Calculated properties

monoclinic KMgAsSe3 in P2_1/m | r²SCAN+rVV10 | conventional cell volume (Z = 2) 330.8 Å³
tetragonal MgAu2SnTe4 in I-4 | PET-MAD-S 1.6 (machine-learned potential) | conventional cell volume 526.6 Å³ | number of formula units Z 2
tetragonal La2AgO4 in I4/mmm | r²SCAN | conventional cell volume (14 atoms) 213.5 Å³
W5MoN6 in P3m1 | rMS-RPBEl | conventional cell volume (Z = 1) 140.8 Å³
monoclinic Ga2BP3 in Cc | GGA-PBE | conventional cell volume (Z = 4) 417.0 Å³ | volume per atom 17.37 Å³
orthorhombic AlGa3Sb2As2 in Amm2 | r²SCAN (remark: doubtful: two programs disagree under PBEsol) | conventional cell volume 435.8 Å³ | number of formula units Z 2
tetragonal La2PdAg2Bi4 in P4/nmm | r²SCAN+rVV10 | conventional cell volume 481.7 Å³ | number of formula units Z 2 | volume per atom 26.76 Å³
R8 Sn | GGA-PBEsol | conventional cell volume (hexagonal axes, 24 atoms) 725.3 Å³ | volume per atom 30.22 Å³
hexagonal Cd2HgS3 in P6_3mc | r²SCAN+rVV10 | conventional cell volume (Z = 2) 302.8 Å³
LiAg5Sn2 in Pm | PET-MAD-S 1.6 (machine-learned potential) | conventional cell volume 148.4 Å³ | number of formula units Z 1 | volume per atom 18.54 Å³
MnTi5(PO4)6 in P1 | r²SCAN+U | conventional cell volume (Z = 1) 444.6 Å³
cubic Pt7Cu in Fm-3m | PET-OMat-S (machine-learned potential) | conventional cell volume (32 atoms) 485.6 Å³